Simulation summary

Rb2CaMgF6 (Fm-3m, cubic), P = 1.5 GPa
functional: HSE06 hybrid DFT
cell volume per atom: 15 A^3/atom

Ni2W(CN)8 (I4/mcm, tetragonal)
functional: HSE06 hybrid DFT
optical permittivity ε_opt: 2.82
optical refractive index: 1.68
optical anisotropy Δn: 0.073
normal-incidence reflectivity from ε_∞: 0.064
electronic polarizability volume: 33.6 Å³ per formula unit

ScIn(AsO4)2 (I-4m2, tetragonal)
functional: r2SCAN shifted to the HSE06 gap
energy at which direct absorption first reaches 1 per micrometre: 5.41 eV
theoretical absorption edge offset above E_g: 0.55 eV
energy at which direct absorption first reaches 10 per micrometre: 6.04 eV
direct-transition absorption coefficient α(589 nm): 0.00 per μm
ideal PCE at 0.5 μm absorber thickness (direct transitions only): 0.0 %

Cu3Si3B2 (P-1, triclinic)
functional: r2SCAN meta-GGA
ΔH_f: 0.1 eV atom⁻¹

CoNi3Si8 (Pm-3m, cubic)
functional: r2SCAN meta-GGA
cell volume per atom: 13 A^3/atom

PdPtCu3 (C2/m, monoclinic)
functional: r2SCAN meta-GGA
⟨ε_2^inter⟩ (800–2500 nm): 40

LiAlB14 (Imma, orthorhombic)
functional: HSE06 hybrid DFT
theoretical energy gap: 1.9 eV
expt.: band gap 1.82 eV (orthorhombic, single crystal, 300 K, indirect, optical absorption)

C12H11CdN5O6 (P-1, triclinic)
functional: r2SCAN+rVV10
C–H nearest-neighbor distance: 1.08 angstrom
C–N nearest-neighbor distance: 1.15 angstrom
O–N nearest-neighbor distance: 1.23 angstrom
shortest C–C bond length: 1.38 angstrom
Cd–N nearest-neighbor distance: 2.31 angstrom

a-Si0.6Mg0.4O1.16N0.29/ML MoS2 interface
functional: dielectric-dependent PBE0
remark: a learned potential made the glass; this method failed its lab check
theoretical forbidden gap width of the dielectric: 6.443 eV

BaZnP2O7 (P-1)
functional: r2SCAN+D3
ΔH_f: -2.7 eV atom⁻¹

K3IrO5 (P3121)
functional: r2SCAN shifted to the HSE06 gap
real part of the refractive index at 589 nm with the electric field perpendicular to c: 2.24
c-axis refractive index at 589 nm: 2.16

Sc4Mn2Ga3C3 (C2/c, monoclinic)
functional: r2SCAN meta-GGA
largest sphere-integrated spin magnetic moment: 2.53 μ_B
energy difference E_non-AM − E_AM between the most stable non-altermagnetic and altermagnetic orders: -230 meV per magnetic atom

TiRh3 (P6_3/mmc, hexagonal)
functional: r2SCAN meta-GGA
shortest Rh–Rh bond length: 2.68 angstrom
Ti–Rh nearest-neighbor distance: 2.68 angstrom

Ga2Al2As2O9 (Pbam, orthorhombic), evaluated at temperature T = 600 K
functional: r2SCAN meta-GGA
κ_L along a: 2.7 W/m-K
κ_L along b: 2.9 W/m-K

ScMn2Si2 (I4/mmm)
functional: HISS
remark: doubtful
frequency of the lowest Γ-point optical mode (negative values denote imaginary frequencies): 172.7 1/cm

CdAlBiTe (R3m, rhombohedral)
functional: r2SCAN meta-GGA
ΔH_f: -0.3 eV atom⁻¹